| formula | space group | functional | result |
|---|---|---|---|
| rhombohedral TlOsF6 | R-3m | r2SCAN | minimum osmium–fluorine bond distance d_min 1.89 angstrom; minimum thallium–fluorine bond distance d_min 3.12 angstrom |
| tetragonal NaBa2CeF8 | I-4m2 | r2SCAN+U | minimum cerium–fluorine bond distance d_min 2.43 angstrom; minimum sodium–fluorine bond distance d_min 2.59 angstrom; minimum barium–fluorine bond distance d_min 2.64 angstrom |
| cubic Cs4U3NpS12 | Im-3m | r2SCAN+rVV10 | minimum uranium–sulfur bond distance d_min 2.55 angstrom; minimum neptunium–sulfur bond distance d_min 2.67 angstrom; minimum cesium–sulfur bond distance d_min 3.69 angstrom |
| hexagonal Sr5Bi3 | P63/mcm | r2SCAN+rVV10 | minimum strontium–bismuth bond distance d_min 3.32 angstrom |
| orthorhombic Ag2Au7In2 | Immm | r2SCAN | minimum gold–indium bond distance d_min 2.80 angstrom; d_NN(Au–Au) 2.84 angstrom; minimum silver–gold bond distance d_min 2.86 angstrom |
| SiO2 | Cmcm | r2SCAN | minimum silicon–oxygen bond distance d_min 1.60 angstrom |
| cubic Y4MgPd | F-43m | r2SCAN | minimum yttrium–palladium bond distance d_min 2.87 angstrom; d_NN(Mg–Mg) 3.12 angstrom; minimum yttrium–magnesium bond distance d_min 3.36 angstrom |
| triclinic TlGeClF6 | P1 | r2SCAN | minimum germanium–fluorine bond distance d_min 1.72 angstrom; minimum thallium–fluorine bond distance d_min 2.25 angstrom; minimum thallium–chlorine bond distance d_min 2.50 angstrom |
| orthorhombic PbCuHgO4 | Imma | r2SCAN+U | minimum copper–oxygen bond distance d_min 1.99 angstrom; minimum lead–oxygen bond distance d_min 2.17 angstrom; minimum mercury–oxygen bond distance d_min 2.23 angstrom |
| delafossite PrCuO2 | - | r2SCAN | minimum copper–oxygen bond distance d_min 1.80 angstrom; minimum praseodymium–oxygen bond distance d_min 2.43 angstrom |
| C15b CaMgNi4 | - | r2SCAN | d_NN(Ni–Ni) 2.44 angstrom; minimum calcium–nickel bond distance d_min 2.88 angstrom; minimum magnesium–nickel bond distance d_min 2.88 angstrom |
| CaAl4Te7 | Pmn21 | r2SCAN+rVV10 | minimum aluminum–tellurium bond distance d_min 2.59 angstrom; minimum calcium–tellurium bond distance d_min 3.07 angstrom |